Calculated properties

According to G0W0+BSE, C<sub>7</sub>H<sub>4</sub>BrNO in No. 4 has an E<sub>b</sub> (lowest direct exciton) of 1.072 eV, an optical gap (lowest bright exciton) of 4.029 eV and an index of refraction at 589 nm (excitons included) of 1.810.
According to r2SCAN+U+rVV10, Cs<sub>2</sub>MnCl<sub>4</sub>F<sub>2</sub> in No. 139 has a volumetric mass density of 3.51 g/cm3.
At the r2SCAN+rVV10 level, MnTeSe<sub>4</sub> in No. 12 (at 300 K) shows a wavenumber below which modes carry 50% of the heat in a polycrystal with 100 nm grains of 57 cm-1 and a wavenumber below which modes carry 90% of the heat in a polycrystal with 100 nm grains of 130 cm-1.
According to DFT (r2SCAN), the Co 2p core level of Heusler Co2MnSi in Fm-3m (reference: CoTe2, in space group 164) has a binding energy below the Fermi energy of 778.41 eV, a core-level ΔE<sub>b</sub> of 0.35 eV, an initial-state component of the XPS chemical shift of 0.32 eV and a core-level shift due to final-state effects of 0.03 eV.
At the PBEsol, with HSE06's band energies level, aluminum nitride (AlN) in No. 216 shows an acoustic scattering fraction of the p-type resistivity ρ<sub>ac</sub>/ρ (nearest 5%) of 80 %, a hole momentum relaxation time of 20 fs, a hole mobility along the highest-mobility axis (full matrix elements) of 26 cm²/(V s), an absolute value of the Seebeck coefficient S at p = 10¹⁸ cm⁻³ (p-type, same model) of 700 uV/K, a valence-band DOS mass m*<sub>DOS</sub> based on HSE06 band energies of 7.01 m_e and a hole mobility weighted by the density-of-states effective mass to the power 3/2 of 480 cm²/(V s).
At the r2SCAN, from the Fermi surface level, BaRu2Al9 in P6/mmm shows an average plasma frequency of 3.64 eV.
According to DFT (r2SCAN), Sc3Co2In in P4/mmm (remark: metallic, and in good metals electrons carry most of the heat) has a Pugh's ratio B/G of 1.50, a speed of sound (longitudinal) of 5.45 km/s, a shear-wave speed c<sub>s</sub> of 3.24 km/s, an average speed of sound of 3.59 km/s, a Debye temperature of 408 K and a minimal lattice thermal conductivity (k<sub>min</sub>) of 0.97 W/(m K).
According to DFT (r2SCAN), In on Hf's site next to interstitial Cu in monoclinic HfO2 in P21/c has a double donor level (2+/+) above E<sub>v</sub> of 0.57 eV and a donor level (+/0) above E<sub>v</sub> of 2.07 eV.
At the hybrid DFT (HSE06) level, a neutral Al vacancy (5-fold site) in CaPtPdAl2 in P4/nmm (30-atom cell) shows an average DOS within approximately ±0.4 eV of the Fermi level of 0.361 states/eV per atom.
At the DFT (r2SCAN) level, the (001) surface of BaGe in Cmcm (ending in half a plane of BaGe over BaGe) shows a specific surface energy of 0.55 J/m2.
According to DFT (PBEsol), a neutral Te monovacancy (site 2 of 3) in a sheet of Sb<sub>6</sub>STe<sub>8</sub> (30-atom cell) (remark: doubtful) has a VBM depth below vacuum of 4.79 eV.
According to DFT (r2SCAN), TiTc in No. 221 has a Ti-3d N(E<sub>F</sub>) per eV per Ti atom of 0.59 and a Tc-4d N(E<sub>F</sub>) per eV per Tc atom of 0.67.